* YZn3N3 in P63/m: hybrid DFT (HSE06) total moment μ_tot 0.00 μB per formula unit
* tetragonal Fe3RhPt12 in P4/mmm, #123: DFT (r2SCAN) total moment μ_tot 1.03 μB per formula unit